Computed values

Pt$_2$NiCo [Cmmm] | r2SCAN | imaginary part of the dielectric constant due to interband transitions at 0.5 eV: 43 | imaginary part of the dielectric constant due to interband transitions at 0.75 eV: 44 | imaginary part of the dielectric constant due to interband transitions at 1 eV: 48 | imaginary part of the dielectric constant due to interband transitions at 1.25 eV: 39 | imaginary part of the dielectric constant due to interband transitions at 1.5 eV: 31 | imaginary part of the dielectric constant due to interband transitions at 2 eV: 24
PbSnAg$_2$Br$_6$ [Cm], +1% biaxial strain parallel to (001) | r2SCAN | lowest optical-branch frequency at the BZ center (negative for an imaginary mode): 14.91 cm^-1 | average electronic part of the relative permittivity: 3.965 | orientationally averaged refractive index in the long-wavelength limit: 1.991
Mn3Cr3Te8 [R-3m] | r2SCAN+rVV10 | volume per atom: 27.2 Å³ per atom
SnAg$_2$SrSe$_2$S$_2$ [C2], at T = 300 K | r2SCAN+rVV10 | wavenumber below which modes carry 50% of the heat in a polycrystal with 100 nm grains: 31 cm^-1 | wavenumber below which modes carry 90% of the heat in a polycrystal with 100 nm grains: 114 cm^-1
Sr3La3ScSe8 [R-3m] | r2SCAN+rVV10 | imaginary part of the dielectric constant due to interband transitions at 3 eV: 0.59 | imaginary part of the dielectric constant due to interband transitions at 5 eV: 6.5
Sc$_3$YO$_8$ [Cm], (010) biaxial strain, ε$_∥$ = +1.6%, ε$_⊥$ = 0 | r2SCAN | lowest optical-branch frequency at the BZ center (negative for an imaginary mode): 148.1 cm^-1 | average electronic part of the relative permittivity: 4.326 | orientationally averaged refractive index in the long-wavelength limit: 2.080
Mn3Cr2Si3O12 [Ia-3d] | r2SCAN+U | net magnetic moment μ: 1.05 μB/atom
PdVB [Cmcm] | r2SCAN | unscreened free-electron (Drude) plasma energy: 5.02 eV | minimum unscreened plasma energy over polarizations: 2.73 eV | first (lowest) plasmon energy: 8.02 eV | Q$_{LSP}$ (−ε′/ε″) at 633 nm: 0.12 | solar absorptance of an opaque sample: 37 % | visible light transmittance of a 10 nm film: 17 %
ScTaFe2 [P4/mmm] | r2SCAN | plasma frequency: 2.73 eV | root-mean-square Fermi velocity: 3.62 ×10⁵ m/s | ρλ: 27.1 ×10⁻¹⁶ Ω m² | minimum plasma frequency: 2.62 eV | ħω_p (max): 2.94 eV | electrical resistivity times electron mean free path (ρ·λ) for transport along the best axis: 24.1 ×10⁻¹⁶ Ω m²
HfRb$_2$H$_6$ [Ama2] | r2SCAN | incompressibility: 35 GPa
Mo$_6$TmS$_8$ [R$\bar{3}$] | r2SCAN | Tm 5d projected DOS at the Fermi level (states/eV per Tm atom): 0.13 | Mo 4d projected DOS at the Fermi level (states/eV per Mo atom): 0.63 | S 3p projected DOS at the Fermi level (states/eV per S atom): 0.17
Mg$_2$TeSe [P3m1], V$_\text{Se}$ | r2SCAN+rVV10 with HSE06 band edges | 0–0 transition energy for electron capture starting from charge state +1: 1.42 eV | structural relaxation energy after a defect of charge +1 captures an electron: 0.87 eV | ⟨ħω⟩ (e⁻ capture, initial q = +1): 19 meV | lower bound to the Huang-Rhys S factor for electron capture at a centre in charge state +1: 46.0 | classical CC-diagram barrier to nonradiative electron trapping by a defect of charge +1: 0.09 eV | PL peak position for radiative electron capture by the +1 charge state: 0.56 eV
diamond cubic silicon, C$_\text{Si}$-Cl$_\text{i}$ | HSE06 | E$_{bind}$ (energy released on pairing) for p-type limit, E$_F$ = E$_v$: 0.40 eV | E$_{bind}$ (energy released on pairing) for E$_F$ = E$_v$ + E$_g$/2: 0.40 eV | E$_{bind}$ (energy released on pairing) for n-type limit, E$_F$ = E$_c$: 0.56 eV
La7Ga3 [P63mc] | r2SCAN | net magnetic moment μ: 0.00 μB/atom
Zn$_5$Hg$_2$MgS$_8$ [P3m1] | PET-OMAD-S+D3(BJ) (machine-learned potential) | ΔH$_f$: -0.77 eV atom⁻¹
Al$_2$O$_3$ glass, Ti$_\text{Al}$, average over sites, Fermi level at the VBM, μ_Ti from ω-Ti and μ_Al from fcc Al | r2SCAN (remark: the same calculation in HSE06 failed its lab check; a learned potential made the glass) | formation energy E^f[X^q] at q = +1: -1.69 eV | formation energy E^f[X^q] at q = 0: 1.06 eV | formation energy E^f[X^q] at q = -1: 5.36 eV